formula  space group  method  result
C7Sc6Ta2  Fm-3m, cubic  DFT (r2SCAN)  conventional cell volume (60 atoms) 768.6 Å³; volume per atom 12.81 Å³
Ca3In4O9  R32, rhombohedral  N12  conventional cell volume (hexagonal axes) 652.8 Å³; number of formula units Z 3